Calculated properties

* gallium scandium nitride Ga2ScN3 (space group I-4m2): TASK electron effective mass 0.28 m_e
* cubic gallium phosphide: DFT (PBE) electron effective mass 0.32 m_e [observed: electron mass 0.334 m_e (n-type, cyclotron mass, B along [110], pulsed-field cyclotron resonance)]
* Al2TeO6 (space group P-31m): DFT (r2SCAN) electron effective mass 0.37 m_e
* zinc-blende CdTe (space group F-43m): DFT-LDA electron effective mass 0.05 m_e [observed: electron mass 0.11 m_e (density-of-states)]
* zinc-blende InP (space group F-43m), at 2 GPa: SCAN electron effective mass 0.08 m_e [observed: InP (zincblende, F-43m) at ambient pressure: electron mass 0.077 m_e (300 K)]
* β-silicon carbide, +2% strain applied along the [110] axis: DFT (PBEsol) electron effective mass 0.30 m_e [observed: unstrained SiC (zincblende, F-43m): electron mass 0.31 m_e]
* LiAsTe2 (space group Cc): DFT (r2SCAN) electron effective mass 0.33 m_e
* TiSi3C4 (space group P3m1): DFT (PBEsol) electron effective mass 1.03 m_e
* CdS (cadmium sulfide) (space group P63mc), constrained to the CdSe lattice: DFT (PBEsol) electron effective mass 0.10 m_e [observed: unstrained CdS (P63mc): electron mass 0.2 m_e (300 K)]
* CdMg4O5 (space group Cm): DFT (PBE) electron effective mass 0.32 m_e
* In2O3 (indium oxide) (space group C2/m), biaxially strained by -2% in the (100) plane: DFT (r2SCAN) electron effective mass 0.19 m_e [observed: unstrained In2O3 (cubic, Ia-3): electron mass 0.3 m_e]
* Mg2GeSiO6 (space group R3), (0001)-plane biaxial strain: +1%, cell clamped out of plane: DFT (PBEsol) electron effective mass 0.38 m_e
* TiSiC2 (space group P3m1), +0.75% strain applied along the [11-20] axis: DFT (PBEsol) (remark: doubtful) electron effective mass 0.25 m_e
* Mg5SnSb2 (space group R-3m): r²SCAN+rVV10 electron effective mass 0.21 m_e
* vacancy-ordered double perovskite Cs2PbCl6 (space group Fm-3m), +0.75% uniaxial strain along [111]: RPBE electron effective mass 0.68 m_e
* HfSiC2 (space group P3m1), biaxially strained by -0.8% in the (0001) plane: TASK electron effective mass 0.34 m_e